| Formula | Symmetry | System | Functional | Remark | Result |
|---|---|---|---|---|---|
| ScCu5 | P6/mmm, No. 191 | - | r²SCAN | - | states at the Fermi level per eV per atom of its element (Sc 3d) 0.94; states at the Fermi level per eV per atom of its element (Cu 3d) 0.14 |
| lanthanum tritelluride | Cmcm, No. 63 | - | r²SCAN + SOC | The undoped crystal's own electrons and holes change the coefficient by 10 μV/K or more up to 10²¹ per cm³ at 300 K, up to 10²¹ at 600 K and up to 10²¹ at 900 K, and the second set's often at heavier doping and lower temperature too. Those values, of which some even have their sign reversed, hang on the overlap, and on giving electrons and holes the same relaxation time. r2SCAN can close a real gap. HSE06 gives these bands no gap | undoped Seebeck coefficient with scattering by density of states (600 K) -13 μV/K; undoped Seebeck coefficient with scattering by density of states (900 K) -22 μV/K |
| MgIrCuAl | F-43m | Pd substituting for Ir, 1 in 8 | HSE06 | doubtful | density of states within about 0.4 eV of the Fermi level 0.297 states/eV per atom |
| monoclinic hafnium oxide | - | magnesium-for-hafnium substitution neighboring a carbon-for-oxygen substitution | HSE06 | the host may rearrange around C_O–Mg_Hf(+4); C_O–Mg_Hf(+4) may not be converged | net spin moment (charge +4) 0 μB |
| rhodium diantimonide | P2_1/c, No. 14 | - | GW (G₀W₀@HSE06) | - | quasiparticle weight at valence top 0.79; quasiparticle weight at conduction bottom 0.77 |
| NaHgBrF2 | P21/m | - | r²SCAN+rVV10 | - | nearest neighbours (Hg–F) 2.18 Å; nearest neighbours (Na–F) 2.22 Å; nearest neighbours (Hg–Br) 2.51 Å |
| K2SnBi | Pbcm, No. 57 | (1 0 0) surface plane, K-terminated, with Bi beneath | r²SCAN+rVV10 | - | work function 1.51 eV |
| argutite (germanium dioxide) | - | - | r²SCAN | - | mean phonon frequency (Ge) 289 cm-1; mean phonon frequency (O) 538 cm-1 |
| YMn2Al2C | P4/mmm, No. 123 | - | r²SCAN | - | states at the Fermi level per eV per atom of its element (Y 4d) 0.43; states at the Fermi level per eV per atom of its element (Mn 3d) 0.52; states at the Fermi level per eV per atom of its element (Al 3p) 0.15; states at the Fermi level per eV per atom of its element (C 2p) 0.17 |
| C7H14N2O4 | P-1 | - | r²SCAN+rVV10 with HSE06 band edges | only lower bounds | n type limit below conduction band 2.28 eV |
| Tl3TbAs2O6 | P-3m1, No. 164 | - | r²SCAN | - | formation energy -1.70 eV/atom |
| L10 NbIr | - | - | r²SCAN | - | mean interband ε2 from 800 to 2500 nm 16 |
| In4SnSb2Se | I-42m, No. 121 | start: r²SCAN | G0W0's levels and their symmetry (from r²SCAN, with HSE06's spin-orbit coupling) | - | margin of the class by G0W0 0.02 eV; inversion energy by G0W0 (negative if inverted) -0.02 eV |
| Ba2FeO4 | Pnma | - | r²SCAN+U | - | density 5.57 g/cm³ |
| ordered MnCoPdGa0.5Al0.5 | P-4m2, No. 115 | - | r²SCAN | - | computed band gap 0.00 eV |
| ScInS2 | P6_3/mmc, No. 194 | - | r²SCAN | - | electron effective mass 0.41 m_e |